DFT results

Q: What does r²SCAN with HSE06 band edges give for crystalline MoNi/a-HfO$_{2}$ (remark: a learned potential made the glass; doubtful)?
A: The hole barrier is 3.768 eV.

Q: What does r²SCAN with hybrid band edges give for amorphous Al0.8Sc0.2O0.91N0.39 on GaN (remark: a learned potential made the glass)?
A: The hole barrier is 0.466 eV.